DFT results

InBiO4 in Cmmm by PBEsol => unit cell volume (12 atoms) 161.1 Å³
Nb2CSi in R-3m by PBEsol => cell volume V (hexagonal axes) 166.5 Å³, number of formula units Z 3, volume per atom 13.88 Å³